Computed values

| Formula | Symmetry | Functional | Clamped-ion permittivity ε∞ used for AMSET transport calculations |
|---|---|---|---|
| MgHfN2 | I41/amd | perturbation theory (r²SCAN) | 7.4 |
| Zn2Ge2SbAs3 | C2 | perturbation theory (r²SCAN) | 15.3 |